First-principles data

When a neutral Gd vacancy in GdTiO3 (space group Pnma) (Gd-rich) is calculated with r2SCAN+U, the change of net moment is -4 μB.
When a neutral Co vacancy in BaCo2(AsO4)2 (space group R-3) (Co-rich) is calculated with r2SCAN+U, the change of net moment is -1 μB.
We ran r2SCAN+rVV10 on a neutral Ba vacancy in hexagonal antiperovskite Ba3SbN (space group P63/mmc) (Ba-rich) and found that its change of net moment is 0.0 μB.
We ran r2SCAN on a neutral vacant titanium site in monoclinic In2O7Ti2 (space group No. 12) (titanium chemical potential at its upper limit) and found that its change of net moment is 0.0 μB.
When a neutral vacant hafnium site in orthorhombic barium hafnium sulfide (space group No. 62) (hafnium chemical potential at its upper limit) is calculated with r2SCAN, the change of net moment is 0.0 μB.
We ran r2SCAN on a neutral Ge vacancy in BaGe2O5 (space group Cmce) (site 8f at 0 -0.0 0.36, Ge-rich) and found that its change of net moment is 0.0 μB.
When a neutral O vacancy in AlMoO(PO4)2 (space group P4/ncc) (site 4c at 0.25 0.25 0.48, O-rich) is calculated with r2SCAN+U, the change of net moment is 2 μB.
When a neutral vacant nickel site in monoclinic As2Ni5O12 (space group No. 5) (Wyckoff 2a, (x, y, z) = (0, 0.66, 0), Ni-rich chemical potentials) is calculated with r2SCAN+U, the change of net moment is 2 μB.
We ran r2SCAN+rVV10 on a neutral Mg vacancy in MgCd2Se2S (space group Cmc21) (Mg-rich) and found that its change of net moment is 0.0 μB.
We ran r2SCAN on a neutral vacant magnesium site in rhombohedral MgSSeZn (space group No. 160) (magnesium chemical potential at its upper limit) and found that its change of net moment is 0.0 μB.
When a neutral Si vacancy in ScSiSe3 (space group R-3) (Si-rich) is calculated with r2SCAN+rVV10, the change of net moment is 0.0 μB.
We ran r2SCAN+rVV10 on a neutral vacant cadmium site in tetragonal Cd2SeTe (space group No. 115) (cadmium chemical potential at its upper limit) and found that its change of net moment is 0.0 μB.
We ran r2SCAN+rVV10 on a neutral vacant magnesium site in monoclinic CdMg2Se3 (space group No. 9) (Wyckoff 4a, (x, y, z) = (0, 0.08, 0), Mg-rich chemical potentials) and found that its change of net moment is 0.0 μB.
When a neutral vacant manganese site in orthorhombic Mn2O5Y (space group No. 55) (Mn-rich environment, lattice site 4h, frac. coords 0.09 0.65 0.5) is calculated with r2SCAN+U, the change of net moment is 3 μB.
When a neutral vacant tin site in ordered chalcopyrite zinc tin diphosphide (tin chemical potential at its upper limit) is calculated with r2SCAN (remark: ends as P on Sn's site beside a vacancy of P), the change of net moment is 0.0 μB.